Calculated properties

formula, symmetry, functional, result
HfTeHI, R3m, PET-OMAD-S+D3(BJ) (machine-learned potential), "unit cell volume (hexagonal axes, Z = 3) 245.5 Å³"
AgInPI, R3m, DFT-PBE, "unit cell volume (hexagonal axes, Z = 3) 309.0 Å³; volume per atom 25.75 Å³"
Ba2BiInS5, Cmc21, MS2, unit-cell volume 987.5 Å³; number of atoms in the cell 36; volume per atom 27.43 Å³
VRu2Ga, Fm-3m, hybrid DFT (HSE06), cell volume V (Z = 4) 210.8 Å³; volume per atom 13.17 Å³